Computed values

According to HSE, strontium palladium oxide (Sr2PdO3) (Immm, orthorhombic) has a computed band gap of 2.04 eV.